DFT results

C2 Ca1 Ni8 Y1 [P6/mmm] by r2SCAN → number of 4d electrons per yttrium atom in filled states 2.2, normalized first moment of the occupied Y 4d projected density of states about E<sub>F</sub> -2.62 eV, number of 3d electrons per nickel atom in filled states 8.8, normalized first moment of the occupied Ni 3d projected density of states about E<sub>F</sub> -2.16 eV, number of 2p electrons per carbon atom in filled states 3.6, normalized first moment of the occupied C 2p projected density of states about E<sub>F</sub> -5.66 eV
Au3 Ba4 Pd1 [Pmm2] by r2SCAN → number of 5p electrons per barium atom in filled states 6.0, normalized first moment of the occupied Ba 5p projected density of states about E<sub>F</sub> -14.25 eV, number of 4d electrons per palladium atom in filled states 9.7, normalized first moment of the occupied Pd 4d projected density of states about E<sub>F</sub> -2.46 eV, number of 5d electrons per gold atom in filled states 9.8, normalized first moment of the occupied Au 5d projected density of states about E<sub>F</sub> -4.67 eV